Calculated properties

| Crystal | Symmetry | Theory | Result |
|---|---|---|---|
| Hg2SbP | R3m | r2SCAN+rVV10 | Sb–P nearest-neighbor distance 2.64 Å; Hg–P nearest-neighbor distance 2.94 Å; shortest Hg–Hg distance 2.96 Å |
| monoclinic Y2AlSi | P21/m, No. 11 | r2SCAN | Al–Si nearest-neighbor distance 2.54 Å; Y–Si nearest-neighbor distance 3.00 Å |
| rhombohedral Zr2NiAl3 | R-3m, No. 166 | r2SCAN | Ni–Al nearest-neighbor distance 2.57 Å; Zr–Al nearest-neighbor distance 2.99 Å |
| cubic TiMnCoSi | F-43m, No. 216 | r2SCAN | Mn–Si nearest-neighbor distance 2.46 Å; Ti–Co nearest-neighbor distance 2.46 Å |
| La2RhIn8 | P4/mmm | r2SCAN | Rh–In nearest-neighbor distance 2.78 Å; shortest In–In distance 2.93 Å; La–In nearest-neighbor distance 3.32 Å |
| monoclinic Sc2AlN | C2/c, No. 15 | r2SCAN | Sc–N nearest-neighbor distance 2.19 Å; shortest Al–Al distance 2.87 Å |
| orthorhombic MgRuIn2 | Cmcm, No. 63 | r2SCAN | Ru–In nearest-neighbor distance 2.71 Å; Mg–Ru nearest-neighbor distance 2.77 Å |
| orthorhombic AcSnH | Cmcm, No. 63 | r2SCAN | Ac–H nearest-neighbor distance 2.63 Å; shortest Sn–Sn distance 2.88 Å |
| rhombohedral Hf2ZrC2 | R-3m, No. 166 | r2SCAN | Hf–C nearest-neighbor distance 2.24 Å; Zr–C nearest-neighbor distance 2.38 Å |
| monoclinic Sc2Ti4Ni3N3 | C2/c, No. 15 | r2SCAN | Ti–N nearest-neighbor distance 2.04 Å; Sc–N nearest-neighbor distance 2.30 Å; Ti–Ni nearest-neighbor distance 2.53 Å |
| orthorhombic Sc4NCl6 | Pbam, No. 55 | r2SCAN | Sc–N nearest-neighbor distance 2.21 Å; Sc–Cl nearest-neighbor distance 2.54 Å |
| Sc2PdPt2Zn | Ibam | r2SCAN | Pt–Zn nearest-neighbor distance 2.62 Å; Pd–Zn nearest-neighbor distance 2.69 Å; Sc–Pt nearest-neighbor distance 2.69 Å |
| hexagonal Sr2NiCu | P63/mmc, No. 194 | r2SCAN+rVV10 | Ni–Cu nearest-neighbor distance 2.41 Å; Sr–Ni nearest-neighbor distance 3.12 Å |
| Li2FePd3O8 | R-3m | r2SCAN | Li–O nearest-neighbor distance 2.02 Å; Pd–O nearest-neighbor distance 2.02 Å; Fe–O nearest-neighbor distance 2.03 Å |
| tetragonal PtCrSbO6 | P42nm, No. 102 | r2SCAN+U | Cr–O nearest-neighbor distance 1.97 Å; Sb–O nearest-neighbor distance 1.98 Å; Pt–O nearest-neighbor distance 2.00 Å |
| tetragonal Cs2AuHI6 | I4/mmm, No. 139 | r2SCAN+rVV10 | H–I nearest-neighbor distance 1.92 Å; Au–I nearest-neighbor distance 2.65 Å; Cs–I nearest-neighbor distance 4.07 Å |